Calculations on a-Hf$_{0.45}$Ba$_{0.29}$Al$_{0.19}$Ta$_{0.07}$O$_{1.65}$ with r2SCAN (remark: a learned potential made the glass) yield a static dielectric constant of 15.582.

With r2SCAN, we obtain for amorphous Al47Hf39Si14 oxide (remark: a learned potential made the glass) a static dielectric constant of 12.6.

Calculations on amorphous B37H32N31 at 2.618 g/cm³ with r2SCAN (remark: a learned potential made the glass) yield a static dielectric constant of 8.14.

With r2SCAN, we obtain for a-Si$_{0.65}$Zr$_{0.2}$Al$_{0.15}$O$_{1.925}$ (remark: a learned potential made the glass) a static dielectric constant of 6.000.

Calculations on a-Ge$_{0.22}$Sb$_{0.2}$Se$_{0.19}$S$_{0.39}$ with r2SCAN (remark: a learned potential made the glass) yield a static dielectric constant of 15.704.

With r2SCAN, we obtain for a-Ti$_{0.6}$Nb$_{0.26}$Hf$_{0.14}$O$_{2.13}$ (remark: a learned potential made the glass) a static dielectric constant of 27.278.

Calculations on a-Ge$_{0.27}$Se$_{0.48}$S$_{0.25}$ with r2SCAN (remark: a learned potential made the glass) yield a static dielectric constant of 6.879.

With r2SCAN, we obtain for a-Sn$_{0.29}$In$_{0.28}$Al$_{0.25}$Zn$_{0.18}$O$_{1.555}$ (remark: a learned potential made the glass) a static dielectric constant of 13.7.

With r2SCAN, we obtain for a-B$_{0.52}$P$_{0.22}$Al$_{0.18}$Li$_{0.08}$O$_{1.64}$ (remark: a learned potential made the glass) a static dielectric constant of 4.381.

With r2SCAN, we obtain for a-Ti$_{0.62}$Ta$_{0.26}$Al$_{0.06}$Zr$_{0.06}$O$_{2.1}$ (remark: a learned potential made the glass) a static dielectric constant of 23.390.

With r2SCAN, we obtain for amorphous Ga60Zn40 oxide (remark: a learned potential made the glass) a static dielectric constant of 11.734.

Calculations on amorphous silicon calcium oxynitride (Ca/(Si+Ca) = 0.28, N/(N+O) = 0.67) with r2SCAN (remark: a learned potential made the glass) yield a static dielectric constant of 9.926.